VNi2Pt2 (C2/m) by r²SCAN + SOC => spin contribution to the magnetization 0.14 T
Na2MnGeF6 (#146) by r²SCAN + SOC => spin contribution to the magnetization 0.43 T
titanium manganese selenide (Ti6MnSe2) (#189) by r²SCAN + SOC => spin contribution to the magnetization 0.19 T
CrTi2F9 (C2) by r²SCAN + SOC => spin contribution to the magnetization 0.07 T
iron iridium boride (FeIrB) (#43) by r²SCAN + SOC => spin contribution to the magnetization 0.97 T
intermetallic Ni2Pd8Cu (#12) by r²SCAN + SOC => spin contribution to the magnetization 0.34 T
intermetallic Co7Pt3 (#12) by r²SCAN + SOC => spin contribution to the magnetization 1.41 T
CuMnGeS4 (#74) by r²SCAN + SOC => spin contribution to the magnetization 0.32 T
indium vanadium telluride (InV4Te8) (#216) by r²SCAN + SOC => spin contribution to the magnetization 0.23 T
intermetallic NbWNi14 (#123) by r²SCAN + SOC => spin contribution to the magnetization 0.25 T
Fe2CoB2 (P4/mbm) by r²SCAN + SOC => spin contribution to the magnetization 1.67 T
Ni12Al3Si (P4/mmm) by r²SCAN + SOC => spin contribution to the magnetization 0.21 T
CrSeI (Cmcm) by r²SCAN + SOC => spin contribution to the magnetization 0.40 T
tau-Co21Al2B6 by r²SCAN + SOC => spin contribution to the magnetization 1.09 T
Ti5CrRu4 (P4/mmm) by r²SCAN + SOC => spin contribution to the magnetization 0.12 T
intermetallic Zr2Co3Cu4 (#69) by r²SCAN + SOC => spin contribution to the magnetization 0.35 T
Ni9Se8 (Fm-3m) by r²SCAN + SOC => spin contribution to the magnetization 0.16 T
K(O2)4 (P1) by r²SCAN + SOC => spin contribution to the magnetization 0.25 T
HfNi9Ga2 (P4/mmm) by r²SCAN + SOC => spin contribution to the magnetization 0.14 T
strontium nickel arsenide (SrNi6As2) (#123) by r²SCAN + SOC => spin contribution to the magnetization 0.17 T
VFe4Sn (F-43m) by r²SCAN + SOC => spin contribution to the magnetization 1.21 T
intermetallic Ta6Cr5Ru (#71) by r²SCAN + SOC => spin contribution to the magnetization 0.20 T
intermetallic NbNi6Zn (#123) by r²SCAN + SOC => spin contribution to the magnetization 0.06 T
Mn(BF4)2 (#12) by r²SCAN + SOC => spin contribution to the magnetization 0.48 T